{"compound": "trigonal Ga₃AlP₄", "space_group": "#156", "system": "+3.6% shear strain between [0001] and [1-100]", "method": "GFN1-xTB (tight binding)", "energy relative to the unstrained structure [meV per atom]": 2.770, "τ_shear [GPa]": 1.124}
{"compound": "α-Mg₂C₃", "system": "+6.75% shear strain between [001] and [010]", "method": "PET-MAD-S 1.6 (machine-learned potential)", "energy relative to the unstrained structure [meV per atom]": 4.888, "τ_shear [GPa]": 1.801}
{"compound": "orthorhombic Zn₆Au₂CuNb₃", "space_group": "#65", "system": "-3.6% uniaxial strain along [010]", "method": "CHGNet 0.3.0 (machine-learned potential)", "energy relative to the unstrained structure [meV per atom]": 1.749, "longitudinal stress in uniaxial tension (+) or compression (−) [GPa]": -0.878}
{"compound": "hexagonal Ga₂CuAgO₄", "space_group": "#187", "system": "-1.2% biaxial strain in the (0001) plane", "method": "PET-OMat-S (machine-learned potential)", "energy relative to the unstrained structure [meV per atom]": 2.870, "half-trace of the in-plane stress tensor (compression negative) [GPa]": -3.301}
{"compound": "rhombohedral Co₄P₄SeS₃", "space_group": "#146", "system": "+2.4% biaxial strain in the (10-10) plane", "method": "r²SCAN", "energy relative to the unstrained structure [meV per atom]": 16.12, "half-trace of the in-plane stress tensor (compression negative) [GPa]": 7.592}
{"compound": "Mn3Pt2", "space_group": "P4/mmm", "system": "+2% uniaxial strain along [100], other dimensions held", "method": "PET-OMat-S (machine-learned potential)", "remark": "not the ground state", "energy relative to the unstrained structure [meV per atom]": 4.066, "longitudinal stress in uniaxial tension (+) or compression (−) [GPa]": 4.343}
{"compound": "tetragonal Zn₅Se₄Te", "space_group": "#119", "system": "-2% biaxial strain in the (100) plane", "method": "PBEsol", "energy relative to the unstrained structure [meV per atom]": 6.792, "half-trace of the in-plane stress tensor (compression negative) [GPa]": -2.342}
{"compound": "orthorhombic Zn₃MgS₃Se", "space_group": "#38", "system": "-2% biaxial strain in the (001) plane", "method": "PET-OMAD-S (machine-learned potential)", "energy relative to the unstrained structure [meV per atom]": 3.933, "half-trace of the in-plane stress tensor (compression negative) [GPa]": -1.543}
{"compound": "TlSe-type InGaSe2", "space_group": "I4/mcm", "system": "+2.4% uniaxial strain along [110], other dimensions held", "method": "PBEsol", "energy relative to the unstrained structure [meV per atom]": 2.012, "longitudinal stress in uniaxial tension (+) or compression (−) [GPa]": 1.060}
{"compound": "Pb5Ge4Si7", "space_group": "Pm", "system": "+3.6% shear strain between [010] and [001]", "method": "PET-MAD-S 1.6 (machine-learned potential)", "energy relative to the unstrained structure [meV per atom]": 1.284, "τ_shear [GPa]": 0.425}
{"compound": "triclinic Sc₄CSeS₂", "space_group": "#2", "system": "+1.2% biaxial strain in the (001) plane", "method": "PET-OMat-S (machine-learned potential)", "energy relative to the unstrained structure [meV per atom]": 2.986, "half-trace of the in-plane stress tensor (compression negative) [GPa]": 2.246}
{"compound": "orthorhombic Ge₂N₂O", "space_group": "#36", "system": "+2% uniaxial strain along [010], other dimensions held", "method": "PBEsol", "energy relative to the unstrained structure [meV per atom]": 2.620, "longitudinal stress in uniaxial tension (+) or compression (−) [GPa]": 3.183}